We ran r²SCAN on Sr3Au2Sn3 (Cmcm) and found that its mean interband ε2 from 800 to 2500 nm is 17. We ran rVV10 on CdSnSeTe (Pmn2<sub>1</sub>, no. 31) (in the SnGeSeTe lattice) and found that its lowest optical phonon at the zone centre (negative if imaginary) is 20.76 cm⁻¹. We ran r²SCAN on Al<sub>9</sub>Ni<sub>2</sub>Sr (I4<sub>1</sub>/amd, no. 141) and found that its colour CIELAB (L*) is 85, its colour CIELAB (a*) is 0.00, its colour CIELAB (b*) is 4 and its colour CIELAB (C*) is 4. We ran r²SCAN+rVV10 on C<sub>5</sub>H<sub>8</sub>O<sub>5</sub> (C2, no. 5) and found that its mean Bader charge (C) is 0.86 e, its mean Bader charge (H) is 0.23 e and its mean Bader charge (O) is -1.22 e. We ran r²SCAN+U on VCu<sub>4</sub>Cl<sub>6</sub>F (Cm, no. 8) and found that its formation energy is -0.96 eV per atom. When the BeS (110)/hexagonal Si<sub>3</sub>N<sub>4</sub> (10-10) heterointerface is calculated with r²SCAN+rVV10 with HSE06 band edges, the valence offset (film less substrate) is 0.27 eV and the conduction offset (film less substrate) is -1.44 eV. When U<sub>2</sub>PaRb<sub>3</sub>Se<sub>6</sub> (C2/m, no. 12) is calculated with HSE06, the theoretical band gap is 0.00 eV. When F on O's site in BaSO4 (Pnma) (site 4c at 0.19 0.25 0.55, in the growth that favours it most) is calculated with r²SCAN with HSE06 band edges, the formation energy with Fermi level in mid gap is 0.46 eV. When Mg5RhCu4 (P4/mmm) is calculated with r²SCAN, the states at the Fermi level is 0.29 per eV per atom. When Nb2GaC MAX phase (P63/mmc) (at 300 K) is calculated with r²SCAN, the cubic forces at classical thermal displacements percent of harmonic is 13, the four phonon percent of heat carrying phonons scattering is 5 and the tunnelling percent of conductivity is 1. We ran r²SCAN+U on V2Si4O11 (P-1) (at 300 K) and found that its lattice thermal conductivity (a) is 3.6 W/(m K), its lattice thermal conductivity (b) is 2.7 W/(m K) and its lattice thermal conductivity (c) is 3.4 W/(m K). We ran r²SCAN + SOC on Pt<sub>4</sub>Zr<sub>3</sub>Sb<sub>4</sub> (I-42m, no. 121) (remark: The undoped crystal's own electrons and holes change the coefficient by 10 μV/K or more up to 10¹⁸ per cm³ at 900 K, and the second set's often at heavier doping and lower temperature too. Those values hang on the gap, and on giving electrons and holes the same relaxation time. HSE06 gives these bands a gap of 1.31 eV) and found that its undoped Seebeck coefficient (a, 600 K) is 205 μV/K, its undoped Seebeck coefficient (a, 900 K) is 74 μV/K, its undoped Seebeck coefficient (c, 600 K) is -153 μV/K and its undoped Seebeck coefficient (c, 900 K) is -141 μV/K. We ran r²SCAN on AlZn<sub>10</sub>Ca<sub>2</sub> (Pnnm, no. 58) and found that its states at the Fermi level is 0.25 per eV per atom. When a substitutional Re impurity at the Nb site in Nb<sub>2</sub>SrBa<sub>3</sub>O<sub>9</sub> (P-3m1, no. 164) (25% Re substitution) is calculated with PBEsol+SOC (remark: doubtful: the moment doesn't fit the electron count, so bands are partly filled on this k-mesh), the net spin moment of the cell is 1.877 μB, the largest spin moment on one atom is 1.172 μB and the largest orbital moment on one atom, in size is 0.231 μB. When monoclinic CoGeO<sub>3</sub> is calculated with r²SCAN+U, the density is 5.38 g/cm³ and the energy above competing phases is 12 meV/atom. When VBe<sub>2</sub>BO<sub>6</sub> (C2, no. 5) is calculated with G0W0 from r²SCAN, the theoretical least direct gap by G0W0 with spin-orbit coupling is 4.79 eV and the theoretical excess of the least direct gap over the band gap by G0W0 with spin-orbit coupling is 0.08 eV. When Y4Zr3O12 (P-1) is calculated with r²SCAN, the hole mass (at 16° from a) is 2.0 m_e, the hole mass (at 20° from the normal to the ab plane) is 4.4 m_e and the hole mass (at 16° from b) is 7.0 m_e. We ran HSE06 on NaMnCl4 (C2/c) and found that its theoretical least direct gap is 2.58 eV. When Al<sub>4</sub>GeO<sub>8</sub> (C2/m, no. 12) (at 600 kelvin) is calculated with r²SCAN, the frequency below which heat is carried (50%) is 136 cm-1 and the frequency below which heat is carried (90%) is 368 cm-1. When ScAuTe<sub>2</sub> (P2<sub>1</sub>/c, no. 14) is calculated with r²SCAN+rVV10, the electron mass (along c) is 0.58 m_e, the electron mass (along b) is 0.91 m_e and the electron mass (normal to the bc plane) is 20 m_e. When ordered TiW<sub>0.5</sub>Mo<sub>0.5</sub>C<sub>2</sub> (C2/m, no. 12) is calculated with r²SCAN, the elastic Debye temperature is 771.5 K. When Sr12Ga6Sn (Im-3) is calculated with r²SCAN, the states at the Fermi level is 0.76 per eV per atom. We ran r²SCAN on RaPdO3 (P63/mmc) and found that its mean Bader basin volume (Ra) is 27.1 Å³, its mean Bader basin volume (Pd) is 10.8 Å³ and its mean Bader basin volume (O) is 13.4 Å³. We ran SG4 on NaF<sub>5</sub> (I4<sub>1</sub>/amd, no. 141) (at 10 GPa) and found that its volume is 11.0 Å³ per atom. We ran r²SCAN on Mg<sub>2</sub>Ba (Fd-3m, no. 227) and found that its interband ε2 (3 eV) is 7.0 and its interband ε2 (5 eV) is 1.7. When AlSe (C2/m, no. 12) (at 600 kelvin) is calculated with r²SCAN+rVV10, the lattice thermal conductivity is 3.4 W/(m K), the isotopically pure lattice thermal conductivity is 3.4 W/(m K), the lattice thermal conductivity in 100 nm grains is 2.5 W/(m K), the lattice thermal diffusivity is 2.1 mm²/s, the isochoric heat capacity is 1.60 MJ/(m³ K) and the heat capacity weighted anharmonic linewidth percent of frequency is 2.0. We ran r²SCAN on IrSi<sub>3</sub>P<sub>2</sub> (P1, no. 1) and found that its mean Bader charge (Ir) is -1.16 e, its mean Bader charge (Si) is 1.32 e and its mean Bader charge (P) is -1.40 e. We ran r²SCAN+rVV10 on C<sub>6</sub>H<sub>16</sub>Cl<sub>2</sub>N<sub>2</sub>Pd (Cc, no. 9) and found that its energy above hull is 156 meV/atom, its cohesive energy is 3.97 eV/atom and its density is 1.96 g/cm³. We ran r²SCAN on Na2CaF4 (I41/amd) and found that its theoretical band gap is 7.52 eV. We ran r²SCAN on the c-BN (001)–TaNi<sub>3</sub> interface and found that its interface energy is 3.94 J/m². When CdHg<sub>2</sub> (I4/mmm, no. 139) is calculated with r²SCAN, the width of hyperbolic range is 0.00 eV and the mean interband ε2 from 800 to 2500 nm is 38. We ran r²SCAN+rVV10 on amorphous Ta55Al45 oxide (remark: a learned potential made the glass; this method failed its lab check; its conductivities tend to be low) and found that its Allen-Feldman thermal conductivity (600 K) is 0.910 W/(m K).